{"formula": "LiTl2Np3O12", "sg": "R-3m", "xc": "DFT (r2SCAN)", "volume of the conventional unit cell (hexagonal axes, Z = 3) [Å³]": 913.7, "volume per atom [Å³]": 16.92}
{"formula": "D023 hafnium trialuminide", "xc": "DFT (r2SCAN)", "volume of the conventional unit cell [Å³]": 269.2, "number of formula units Z": 4}
{"formula": "Y2CoMnO6", "sg": "R-3, #148", "xc": "PET-OMat-S (machine-learned potential)", "volume of the conventional unit cell (hexagonal axes) [Å³]": 329.7, "number of atoms in the cell": 30}
{"formula": "Cu2ScAlS4", "sg": "I-4", "xc": "DFT (r2SCAN)", "volume of the conventional unit cell [Å³]": 313.6, "number of formula units Z": 2}